Computed values

[r2SCAN with spin-orbit coupling] B1 lanthanum phosphide: r2SCAN+SOC band gap = 0.05 eV